First-principles data

DFT-r2SCAN gives the (11-20) surface of MgAcReO6 (space group P312) (5.2 Å film) a surface energy of 0.81 J/m². DFT-r2SCAN gives trigonal intermetallic ScAu₃Zn₂ (space group #164) a unscreened plasma energy of free electrons of 5.40 eV, a least unscreened plasma energy over polarisations of 4.32 eV, a lowest plasmon of 11.59 eV, a plasmonic quality −ε1/ε2 at 633 nm of 0.95, a sunlight absorbed by an opaque piece of 27 % and a daylight through a 10 nm film of 32 %. r2SCAN+U predicts that monoclinic Cu₂CoSiO₅ (space group #12) has a largest atomic moment of 2.52 μB, a magnetisation of 0.00 T and a lead of parallel spins over the best other order of -19 meV per magnetic atom. r2SCAN+rVV10 with HSE06 band edges gives Y₂GeO₅(201̄) (C2/c) on Si(110) (Fd3̄m) a valence offset (film less substrate) of -3.93 eV and a conduction offset (film less substrate) of 0.813 eV. DFT-r2SCAN gives tetragonal La₃V₂N₆ (lanthanum vanadium nitride) (space group #139) a shear modulus of 87.6 GPa, a Young's modulus of 223 GPa, a Poisson ratio of 0.27, a density of 6.58 g/cm³, a hydrostatic bulk modulus of 163 GPa and a universal anisotropy index of 0.58. DFT-HSE06 gives tetragonal GaPaTe (gallium protactinium telluride) (space group #139) a theoretical band gap of 0.00 eV. r2SCAN+U gives rhombohedral Li₂MnSn₃O₈ (lithium manganese tin oxide) (space group #166) a theoretical band gap of 1.23 eV. DFT-r2SCAN predicts that orthorhombic KCu(CO₃)F (space group #26) has a nearest neighbours (C–O) of 1.26 Å, a nearest neighbours (Cu–O) of 1.91 Å, a nearest neighbours (Cu–F) of 1.99 Å and a nearest neighbours (K–O) of 2.70 Å.